Simulation summary

Fm-3m Au(110) on Pm-3m ThRh3(110), fit 3
functional: r²SCAN+rVV10
work of separation: 3.61 J/m²
shortest distance across: 2.74 Å
contact potential: 0.739 eV

Fm-3m HfN(100) on Fm-3m PbS(100)
functional: r²SCAN+rVV10
remark: this method failed a lab check: work of separation
work of separation: 1.53 J/m²

P63/mmc Ru(10-11) on R-3 ZnSnF6(01-12)
functional: r²SCAN+rVV10
remark: this method failed a lab check: work of separation
work of separation: 0.518 J/m²

Ta4AlC3(0001) (P6_3/mmc) deposited on Cu(100) (Fm-3m), lattice match 3
functional: r²SCAN+rVV10
work of separation: 4.19 J/m²
shortest distance across: 2.53 Å
contact potential: 0.301 eV

InP(110) (F-43m) deposited on RbSmS2(10-14) (R-3m)
functional: r²SCAN+rVV10
work of separation: 0.59 J/m²
shortest distance across: 2.59 Å
interface dipole: 1.51 eV

CuInS2(110) (I-42d) deposited on Si3Ge(112) (P-4m2) [diamond structure (110)]
functional: r²SCAN+rVV10
work of separation: 2.07 J/m²
shortest distance across: 2.23 Å
interface dipole: -0.180 eV

Nb5Si3(110) (I4/mcm) deposited on ScSe(100) (Fm-3m)
functional: r²SCAN+rVV10
work of separation: 2.06 J/m²
shortest distance across: 2.55 Å
contact potential: 0.99 eV

Rb2HgO2(001) (I4/mmm) deposited on Ge(100) (Fd-3m), lattice match 2
functional: r²SCAN+rVV10
work of separation: 0.229 J/m²
shortest distance across: 3.56 Å
interface dipole: -1.74 eV

P63mc ZnO(10-10) on Pmc21 InGaN2(010) [wurtzite (10-10)]
functional: r²SCAN+rVV10
work of separation: 2.88 J/m²
shortest distance across: 1.98 Å
interface dipole: 0.155 eV

MgI2(01-11) (P-3m1) deposited on BaTiO3(100) (P4mm), lattice match 3
functional: r²SCAN+rVV10
work of separation: 0.880 J/m²
shortest distance across: 2.17 Å
interface dipole: 1.20 eV

ZrGeTe4(010) (Cmc2_1) deposited on GaAs(110) (F-43m)
functional: r²SCAN+rVV10
work of separation: 0.335 J/m²
shortest distance across: 3.01 Å
interface dipole: -0.464 eV

La2O3(0001) (P-3m1) deposited on AgCd2GaS4(010) (Pmn2_1)
functional: r²SCAN+rVV10
work of separation: 0.960 J/m²
shortest distance across: 2.22 Å
interface dipole: -1.25 eV

Tl(0001) (P6_3/mmc) deposited on TiC(100) (Fm-3m)
functional: r²SCAN+rVV10
work of separation: 1.21 J/m²
shortest distance across: 2.53 Å
contact potential: -0.989 eV

CdBr2(0001) (P6_3mc) [4H polytype] deposited on CuInO2(01-12) (R-3m)
functional: r²SCAN+rVV10
work of separation: 0.344 J/m²
shortest distance across: 3.10 Å
interface dipole: -0.432 eV

YCuO2(11-20) (P6_3/mmc) deposited on Al2O3(100) (C2/m)
functional: r²SCAN+rVV10
work of separation: 1.02 J/m²
shortest distance across: 1.93 Å
interface dipole: -1.24 eV

LaCd(100) (Pm-3m) deposited on ZrO2(001) (P4_2/nmc)
functional: r²SCAN+rVV10
remark: this method failed a lab check: work of separation
work of separation: 1.66 J/m²